crystal & space group & system & theory & remark & result \\
\hline
In2GaSb3 & C2/m, No. 12 & C2/m-type ordering & BEEF-vdW & - & calculated band gap 0.00 eV \\
LaCu9Ag2 & R-3m, No. 166 & - & r²SCAN & - & unscreened Drude plasma energy 4.27 eV; smallest principal Drude plasma energy ħω_p 4.08 eV; first (lowest) plasmon energy 7.96 eV; plasmonic FOM (−Re ε/Im ε) at 633 nm 0.68; solar absorptance α_s (opaque) 32 %; VLT (10 nm film) 31 % \\
dolomite-type CaSn(BO3)2 & - & Ca antisite on the Sn site, growth conditions giving the lowest defect formation energy & r²SCAN with HSE06 band edges & further charges may be stable & formation energy for E_F in the middle of the band gap 1.81 eV \\
Ba6PtIn2 & P21/c & - & r²SCAN & - & number of electrons per f.u. not assigned to any atom 0.27 \\
BaGa2Se4 & Cccm, No. 66 & F dopant on a Se site, 8l site at (0.24, 0.91, 0), under the defect's most favorable growth conditions & r²SCAN+rVV10 with HSE06 band edges & - & ΔE_f(q = +1) with the Fermi energy at the VBM -0.03 eV; ΔE_f(q = 0) with the Fermi energy at the VBM 1.88 eV; ΔE_f(q = -1) with the Fermi energy at the VBM 3.90 eV \\
Hf3GeC2 & P63/mmc, No. 194 & (10-11) face & r²SCAN & - & E_surf 2.23 J/m^2 \\
Cu3Au(111) on In2O3(11−20) (corundum structure) & - & - & r²SCAN+rVV10 & - & interfacial spacing d 1.56 angstrom \\
La2Ni3RhAs4 & P-4m2, No. 115 & - & r²SCAN & - & bulk modulus B 125 GPa \\
SrAg4P2 & R-3m, No. 166 & - & r²SCAN & - & principal component of the electric field gradient at the strontium site -0.89 ×10²¹ V/m²; asymmetry parameter η of the Sr EFG tensor 0.00; magnitude of the Sr quadrupole coupling constant 6.58 MHz; highest pure quadrupole resonance frequency of strontium 1.10 MHz; principal component of the electric field gradient at the phosphorus site 0.53 ×10²¹ V/m²; asymmetry parameter η of the P EFG tensor 0.00 \\
KTl2PaS4 & P2/m & - & r²SCAN+rVV10 & - & effective electron mass m*_e (∥ [101]) 1.4 m0; electron effective mass along the b axis 3.6 m0; electron m* at 2° relative to [10−1] 25 m0 \\
Ca3MgIn & Cmcm & - & GGA-PBEsol & - & enthalpy of formation -0.27 eV atom⁻¹ \\
Sr6Y2Ga4O15 & C2, No. 5 & Mg dopant on an Y site, growth conditions giving the lowest defect formation energy & r²SCAN with HSE06 band edges & - & ΔE_f(q = +1) with the Fermi energy at the VBM 0.49 eV; ΔE_f(q = -1) with the Fermi energy at the VBM 2.52 eV \\
HgAsO3 & P-31m, No. 162 & - & r²SCAN shifted to the HSE06 gap & - & RI (long-wavelength limit) 2.01; high-frequency dielectric constant ε_∞ 4.03; real part of the complex refractive index at 589 nm 2.09; birefringence in the long-wavelength limit 0.254; birefringence Δn at 589 nm 0.348; direct absorption onset at α = 1 μm⁻¹ 2.89 eV \\
AgAsF6 & R-3 & - & r²SCAN & - & phonon free energy at 50 K 56 meV/atom; phonon free energy at 100 K 51 meV/atom; phonon free energy at 200 K 33 meV/atom; phonon free energy at 298 K 7 meV/atom; phonon free energy at 600 K -109 meV/atom; phonon free energy at 1000 K -320 meV/atom \\
Li2GaBS4 & I-4 & - & r²SCAN & - & principal component of the electric field gradient at the gallium site 0.53 ×10²¹ V/m²; asymmetry parameter η of the Ga EFG tensor 0.00; magnitude of the Ga quadrupole coupling constant 2.21 MHz; highest pure quadrupole resonance frequency of gallium 1.10 MHz; principal component of the electric field gradient at the boron site 0.067 ×10²¹ V/m²; asymmetry parameter η of the B EFG tensor 0.00 \\
Ca2AgRuO6 & R3, No. 146 & 600 K & r²SCAN & - & lattice thermal conductivity along the a axis 2.1 W/mK; lattice contribution to the b-axis thermal conductivity 2.1 W/mK; lattice part of the thermal conductivity along c 1.8 W/mK \\